DFT results

Ca3SeO10Te2 (P21); r²SCAN; incompressibility: 47 GPa
In4MnCdO8 (F-43m); r2SCANh; computed direct band gap: 1.87 eV; computed band gap including spin-orbit coupling: 1.79 eV; ρ: 6.66 g/cm^3; energy relative to competing phases: 8 meV/atom
ZnCdKBr5 (C2/c); r2SCAN+rVV10; mean Bader basin volume V_Bader of K: 22.4 Å^3; mean Bader basin volume V_Bader of Cd: 17.3 Å^3; mean Bader basin volume V_Bader of Zn: 13.8 Å^3; mean Bader basin volume V_Bader of Br: 38.6 Å^3
interface between Ti3In and a-ZrO2; r²SCAN (remark: a learned potential made the glass); Φm of the separated electrode: 3.54 eV; unrelaxed interfacial separation energy per unit area: 3.43 J m-2